First-principles data

| Compound | Symmetry | Theory | Result |
|---|---|---|---|
| Ba2CaCrO6 | Fm-3m, No. 225 | r2SCAN | rms displacement along one axis at 0 K (Ba) 0.039 Å; rms displacement along one axis at 0 K (Ca) 0.043 Å; rms displacement along one axis at 0 K (Cr) 0.039 Å; rms displacement along one axis at 0 K (O) 0.064 Å |
| SmMnO3 | Pnma | r2SCAN+U | rms displacement along one axis at 0 K (Sm) 0.031 Å; rms displacement along one axis at 0 K (Mn) 0.037 Å; rms displacement along one axis at 0 K (O) 0.055 Å |